First-principles data

- Au₂InSn(011) surface (Pmmn, No. 59), outermost layer In, subsurface 2 Au: r2SCAN vacuum work function 4.6 eV
- Pt₂B(101̄0) surface (P6₃/mmc, No. 194), outermost layer Pt₂B, subsurface Pt₂B: r2SCAN vacuum work function 5.4 eV